1. PdSe2 (Pa-3): DFT (PBEsol) unit cell volume (12 atoms) 232.7 Å³, volume per atom 19.39 Å³
2. tetragonal Co-Fe-Pt-Ni compound CoFePtNi9 (P4mm): DFT (PBE) unit cell volume (12 atoms) 136.9 Å³, volume per atom 11.41 Å³
3. rhombohedral tantalum molybdenum oxide (Ta2Mo2O11) (R-3m): r2SCAN+rVV10 volume of the unit cell (hexagonal axes, 45 atoms) 686.2 Å³, volume per atom 15.25 Å³
4. antiperovskite La3InO (Pm-3m): MS-PBEl conventional cell volume 130.5 Å³, number of formula units Z 1
5. rhombohedral potassium lithium tantalum oxide (KLiTa2O6) (R3): MACE-MPA-0 (machine-learned potential) volume of the unit cell (hexagonal axes) 385.6 Å³, number of formula units Z 3
6. trigonal K2FeIO6 (P-31c): DFT (r2SCAN) volume of the unit cell (20 atoms) 292.2 Å³, volume per atom 14.61 Å³
7. Ca2Hf2Ni11Pd (I4/mmm): DFT (r2SCAN) cell volume (Z = 2) 431.3 Å³
8. Al2PAs (R3m): SevenNet-0+D3(BJ) (machine-learned potential) unit cell volume (hexagonal axes) 257.7 Å³, number of atoms in the cell 12
9. orthorhombic nickel indium nitride (Ni3InN) (Cmcm): DFT (r2SCAN) cell volume 241.8 Å³, number of formula units Z 4
10. triclinic barium vanadium platinum oxide (Ba6V5PtO18) (P1): PBE+U unit cell volume 406.2 Å³, number of atoms in the cell 30
11. hexagonal Ga-Pb compound GaPb3 (P63/mmc): DFT (PBE) unit cell volume (8 atoms) 234.5 Å³
12. hexagonal lutetium iridium boride (LuIr3B2) (P6/mmm): DFT (PBE) volume of the unit cell (6 atoms) 80.34 Å³